r2SCAN meta-GGA predicts that Ti3Zn (#59) has an E_hull of 34 meV/atom, a cohesive energy E_c of 3.98 eV/atom, a D(E_F) of 0.65 per eV per atom, a γ_band of 6.08 mJ/(mol K²) and a ρ of 5.35 g/cm^3.
PBEsol+DMFT gives Y2Co5P2 (#123) ((001) in-plane biaxial strain of -1.5%) a Sommerfeld coefficient of 21.384 mJ/(mol K²).
r2SCAN meta-GGA predicts that Ti3Ta (#25) has an E_hull of 80 meV/atom, a cohesive energy E_c of 5.42 eV/atom, a D(E_F) of 1.15 per eV per atom, a γ_band of 10.80 mJ/(mol K²), a ρ of 7.67 g/cm^3 and a DFT+SOC formation energy of 0.076 eV/atom.
r2SCAN meta-GGA predicts that Mn3Ni4Ga (#139) has an E_hull of 17 meV/atom, a cohesive energy E_c of 4.22 eV/atom, a D(E_F) of 0.38 per eV per atom, a γ_band of 7.20 mJ/(mol K²) and a ρ of 7.97 g/cm^3.
a learned potential, harmonic, at constant volume, without any electrons' part, on a structure that the potential relaxed and DFT didn't gives dysprosium gallium garnet (Dy3Ga5O12) (#230) a lattice specific heat C_v at 298 K (harmonic phonons, ML potential) of 378 J/(mol K).
r2SCAN meta-GGA predicts that Ba3Ir2Ga (P21/c) has an E_hull of 29 meV/atom, a cohesive energy E_c of 4.25 eV/atom, a D(E_F) of 0.50 per eV per atom, a γ_band of 7.02 mJ/(mol K²), a ρ of 7.43 g/cm^3 and a DFT+SOC formation energy of -0.371 eV/atom.
DFT (PBEsol) gives Sr4H3F5 (#215) an average high-frequency dielectric constant of 2.690, a coefficient of linear expansion at 300 K averaged over the three principal axes of 17.00 ppm/°C, a Grüneisen parameter at 300 K of 1.524, an isobaric heat capacity at 300 K of 234.5 J/(mol K), a S(298.15 K) of 278.6 J/(mol K) and a direction-averaged n(0) of 1.640.
r2SCAN+rVV10 predicts that BaZrAs2 (R3m) has an E_hull of 57 meV/atom, a cohesive energy E_c of 4.87 eV/atom, a D(E_F) of 0.17 per eV per atom, a γ_band of 1.56 mJ/(mol K²) and a ρ of 5.87 g/cm^3.